Simulation summary

Calculations on AgNi2TeO6 (space group P1) with r²SCAN+U yield a shear modulus of elasticity of 54.5 GPa, a Young's modulus of 146 GPa, a Poisson ratio (ν) of 0.34, a mass density of 6.59 g/cm³, a modulus of hydrostatic compression of 151 GPa and an AU of 0.42. With DFT-r2SCAN, we obtain for Ba4RhRe2O12 (space group R3m) a total spin moment (SOC included) of 0.93 μB per formula unit. Calculations on a (10-10)-oriented hexagonal Mg3Pd2Ag3 surface (space group P-62m) (12.6 Å thick film) with DFT-r2SCAN yield a near-Fermi-level density of states (DOS, window half-width ≈ 0.2 eV) of 0.306 states/eV per atom. Calculations on cubic Lu3PbC (space group Pm-3m) (in the unit cell of Lu3SnC) with DFT-PBEsol yield a computed band-gap energy of 0.00 eV.